First-principles data

Calculations on Rb₃PuO₄(OH)₂·3H₂O (space group C2/c, no. 15) with r²SCAN+U yield a μ0M of 0.045 T.

Calculations on O3-CoLiO₂ with r²SCAN yield an incompressibility of 164 GPa. Experimentally, CoLiO2 (R-3m) has a bulk modulus of 149 GPa.

With r²SCAN+rVV10, we obtain for Ba2FeSbS5 (space group Pnma) (at 300 K) a phonon frequency below which 50% of the heat is carried of 32 cm^-1 and a phonon frequency below which 90% of the heat is carried of 64 cm^-1.

With r²SCAN, we obtain for La₂Ga₂Al intermetallic (space group C2/m, no. 12) a C44 of 53.9 GPa, a C55 of 24.4 GPa, a C66 of 40.5 GPa, a C15 of -14.7 GPa, a C25 of 11.1 GPa and a C35 of 1.2 GPa.

Calculations on GeHfTe₃ (space group Pnma, no. 62) with r²SCAN+rVV10 yield a rigidity modulus of 14 GPa and an E-modulus of 36 GPa.

With r²SCAN+rVV10, we obtain for the rubidium plutonium zirconium telluride Rb₂PuZrTe₄ (space group P2/m, no. 10) a free-carrier plasma frequency of 1.33 eV, a Fermi velocity vF (rms) of 2.21 ×10⁵ m/s, a resistivity–mean free path product (ρλ) of 67.4 ×10⁻¹⁶ Ω m², a min. plasma freq. of 0.26 eV, a plasma frequency along the direction where it is highest of 1.64 eV and a resistivity scaling figure of merit ρλ for the best axis of 43.1 ×10⁻¹⁶ Ω m².

Calculations on ordered Ba₁.₅Sr₁.₅Ga₂ (space group Amm2, no. 38) with r²SCAN yield a μ0M of 0.006 T and a spin polarisation at the Fermi level of 14 %.

With r²SCAN, we obtain for CoNi2 (space group I4/mmm) (remark: metallic, and in good metals electrons carry most of the heat) a B/G ratio of 2.20, a longitudinal wave velocity of 6.24 km/s, a shear wave velocity of 3.32 km/s, a Debye velocity of 3.71 km/s, a Debye temperature θD of 503 K and a theoretical minimum κL of 1.5 W/m·K.

Calculations on the rubidium manganese scandium sulfide RbMnScS₃ (space group Cmcm, no. 63) with r²SCAN yield a centroid of the occupied S 3p PDOS (E_VBM = 0) of -2.50 eV.

Calculations on the potassium barium plutonium oxide KBa₂PuO₆ (space group P2₁/c, no. 14) with r²SCAN yield an average volume per atom of 17.7 Å3/atom.

Calculations on Fe₆Rh₂Pt intermetallic (space group P3̄m1, no. 164) (double counting: fixed, bands: r2scan, kelvin: 600) with r²SCAN+DMFT at 600 K with a fixed double counting yield a smaller of the magnetic-ion shares of the valence and conduction band edge states in DMFT, taken as 0 when no gap exists or a wide band sets it of 0.00 % and a DMFT average long-lived local moment per Fe atom of 2.42 μB.

With r²SCAN, we obtain for the copper iron chromium selenide CuFeCr₄Se₈ (space group F4̄3m, no. 216) (at 300 K) a third- to second-order force ratio F3/F2 in percent at classical thermal displacements of 18, a percentage contribution of four-phonon processes to the scattering of heat-carrying phonons of 5 and an off-diagonal contribution to lattice thermal conductivity in percent of 2.

Calculations on HgI2 on ZrS3 with r²SCAN+rVV10 with HSE06 band edges (remark: this method failed a lab check: barrier for holes) yield a VBM of ZrS₃ relative to HgI₂ of -0.146 eV.

With r²SCAN, we obtain for Ru₃Rh intermetallic (space group P6̄m2, no. 187) a ΔHf of 0.00 eV/atom.

With r²SCAN + spin-orbit coupling, we obtain for electron carriers in strontium niobium oxide SrNb₂O₆ (space group C2/m, no. 12) a Seebeck coefficient at 600 K and a carrier concentration of 1e+18 cm⁻³ of -666 μV K⁻¹, a Seebeck coefficient at 600 K and a carrier concentration of 1e+19 cm⁻³ of -468 μV K⁻¹, a Seebeck coefficient at 600 K and a carrier concentration of 1e+20 cm⁻³ of -275 μV K⁻¹ and a Seebeck coefficient at 600 K and a carrier concentration of 1e+21 cm⁻³ of -119 μV K⁻¹.

With r²SCAN+rVV10, we obtain for LaPt₂(100) (Fd3̄m) grown on Cu₆Sn₅(001) (C2/c) a work of separation of 2.46 J m-2, a shortest nearest-neighbor distance across the interface of 2.50 angstrom and a work function difference (LaPt₂ minus Cu₆Sn₅) of -1.11 eV.